DFT results

AuAsS (Pca21), wavelength: 630, thickness: 600, diameter: 10, bias: 0.5, gap: HSE06, bands: semilocal, shift: 0.85
functional: HSE06, with r2SCAN's spin-orbit correction and a shift set by hand
remark: with an input set by hand
calculated band gap in the photodiode: 1.68 eV